At the TM level, Cd2Si2Bi3Sb (space group C2) (remark: doubtful: this method may have relaxed the cell to another structure than the given one) shows a unit-cell volume (Z = 2) of 493.6 Å³.
At the DFT-LDA level, orthorhombic BaI2 (space group #62) shows a unit cell volume of 462.6 Å³ and a number of atoms in the cell of 12.
According to r2SCAN+rVV10, GeSiTe3 (space group #160) has a unit cell volume (hexagonal axes) of 411.9 Å³ and a number of atoms in the cell of 15.
According to r2SCAN+rVV10, Tl2CeNdS4 (space group P2/m) has a conventional cell volume (Z = 1) of 223.0 Å³ and a volume per atom of 27.88 Å³.
At the BEEF-vdW level, InAl3Sb4 (space group Cm) shows a conventional cell volume (16 atoms) of 514.0 Å³.
According to r2SCAN meta-GGA, CoCuMg2N2 (space group #47) has a unit cell volume of 73.56 Å³ and a number of formula units Z of 1.
At the r2SCAN meta-GGA level, AcTh3N5 (space group R3m) shows a conventional cell volume (hexagonal axes) of 485.2 Å³ and a number of formula units Z of 3.
According to r2SCAN meta-GGA, BaO5Y2Zn (space group #62) has a cell volume V (36 atoms) of 497.9 Å³ and a volume per atom of 13.83 Å³.
At the vdW-DF-C09 level, rock-salt GeS (space group #225) shows a volume of the unit cell (Z = 4) of 158.0 Å³.
According to r2SCAN meta-GGA, MoTcZn (space group #107) has a cell volume V (Z = 2) of 87.42 Å³ and a volume per atom of 14.57 Å³.
At the HSE06 hybrid DFT level, GeO6SiSn (space group #149) shows a conventional cell volume of 85.90 Å³ and a number of formula units Z of 1.
According to BLYP, F4LiSc (space group #166) has a cell volume (hexagonal axes, Z = 3) of 211.2 Å³.